DFT (PBEsol) predicts that titanium orthosilicate (TiSiO4) (Cmmm) has a unit cell volume of 108.7 Å³, a number of formula units Z of 2 and a volume per atom of 9.061 Å³.
DFT (r2SCAN) predicts that Cs2GeCl5I (I4mm) has a conventional cell volume of 597.2 Å³, a number of formula units Z of 2 and a volume per atom of 33.18 Å³.
DFT (r2SCAN) gives CoBe6 (R-3) a unit-cell volume (hexagonal axes) of 173.2 Å³, a number of atoms in the cell of 21 and a volume per atom of 8.250 Å³.
DFT (r2SCAN) predicts that TlHgZrF7 (Cmcm) has a volume of the unit cell of 672.4 Å³ and a number of atoms in the cell of 40.